First-principles data

r2SCAN meta-GGA gives Ti4InPN2 (space group P-6m2, #187) a Ti-3d N(EF) per eV per Ti atom of 0.71, an In-5s N(EF) per eV per In atom of 0.007, an In-5p N(EF) per eV per In atom of 0.13, a P-3p N(EF) per eV per P atom of 0.079 and a N-2p N(EF) per eV per N atom of 0.031.
r2SCAN meta-GGA predicts that YPb2 (space group Cmcm, #63) has an Y-4d N(EF) per eV per Y atom of 0.58, a Pb-6s N(EF) per eV per Pb atom of 0.041 and a Pb-6p N(EF) per eV per Pb atom of 0.33.
r2SCAN meta-GGA gives CaAgSi2 (space group Cmcm, #63) a Ca-3d N(EF) per eV per Ca atom of 0.21, an Ag-4d N(EF) per eV per Ag atom of 0.058 and a Si-3p N(EF) per eV per Si atom of 0.24.
r2SCAN meta-GGA predicts that Pt6AuIn (space group P4/mmm) has a Pt-5d N(EF) per eV per Pt atom of 1.06, an Au-5d N(EF) per eV per Au atom of 0.24, an In-5s N(EF) per eV per In atom of 0.13 and an In-5p N(EF) per eV per In atom of 0.10.
r2SCAN meta-GGA predicts that Ni14RhCu (space group Amm2) has a Ni-3d N(EF) per eV per Ni atom of 1.18, a Rh-4d N(EF) per eV per Rh atom of 0.87 and a Cu-3d N(EF) per eV per Cu atom of 0.34.
r2SCAN meta-GGA predicts that Mo2N (space group Pmm2) has a Mo-4d N(EF) per eV per Mo atom of 0.57 and a N-2p N(EF) per eV per N atom of 0.096.
r2SCAN meta-GGA gives V4W3Cr2 (space group C2/m, #12) a V-3d N(EF) per eV per V atom of 0.86, a W-5d N(EF) per eV per W atom of 0.36 and a Cr-3d N(EF) per eV per Cr atom of 0.49.
r2SCAN meta-GGA gives Ni6SnAs (space group P4/mmm, #123) a Ni-3d N(EF) per eV per Ni atom of 0.54, a Sn-5s N(EF) per eV per Sn atom of 0.007, a Sn-5p N(EF) per eV per Sn atom of 0.22, an As-4s N(EF) per eV per As atom of 0.013 and an As-4p N(EF) per eV per As atom of 0.42.
r2SCAN meta-GGA gives Hf2TiRu (space group P4/mmm, #123) a Hf-5d N(EF) per eV per Hf atom of 0.79, a Ti-3d N(EF) per eV per Ti atom of 1.11 and a Ru-4d N(EF) per eV per Ru atom of 0.41.
r2SCAN meta-GGA gives La8PtAu2 (space group C2/m, #12) a La-5d N(EF) per eV per La atom of 0.81, a La-4f N(EF) per eV per La atom of 0.11, a Pt-5d N(EF) per eV per Pt atom of 0.16 and an Au-5d N(EF) per eV per Au atom of 0.057.
r2SCAN meta-GGA gives Pd5GaSe (space group P4/mmm, #123) a Pd-4d N(EF) per eV per Pd atom of 0.45, a Ga-4s N(EF) per eV per Ga atom of 0.041, a Ga-4p N(EF) per eV per Ga atom of 0.31 and a Se-4p N(EF) per eV per Se atom of 0.66.
r2SCAN meta-GGA predicts that Sc4Al3Si (space group Pmm2) has a Sc-3d N(EF) per eV per Sc atom of 1.13, an Al-3p N(EF) per eV per Al atom of 0.39 and a Si-3p N(EF) per eV per Si atom of 0.15.
r2SCAN meta-GGA predicts that Ti4W2Ga3C3 (space group C2/c, #15) has a Ti-3d N(EF) per eV per Ti atom of 0.53, a W-5d N(EF) per eV per W atom of 0.47, a Ga-4s N(EF) per eV per Ga atom of 0.008, a Ga-4p N(EF) per eV per Ga atom of 0.13 and a C-2p N(EF) per eV per C atom of 0.051.
r2SCAN meta-GGA predicts that YNi2Al2 (space group I4/mmm) has an Y-4d N(EF) per eV per Y atom of 0.76, a Ni-3d N(EF) per eV per Ni atom of 0.55 and an Al-3p N(EF) per eV per Al atom of 0.48.
r2SCAN meta-GGA gives ScNiRhIn (space group F-43m) a Sc-3d N(EF) per eV per Sc atom of 0.50, a Ni-3d N(EF) per eV per Ni atom of 0.98, a Rh-4d N(EF) per eV per Rh atom of 0.70, an In-5s N(EF) per eV per In atom of 0.036 and an In-5p N(EF) per eV per In atom of 0.48.
r2SCAN meta-GGA gives HfCu2P2 (space group P-3m1, #164) a Hf-5d N(EF) per eV per Hf atom of 0.21, a Cu-3d N(EF) per eV per Cu atom of 0.043 and a P-3p N(EF) per eV per P atom of 0.083.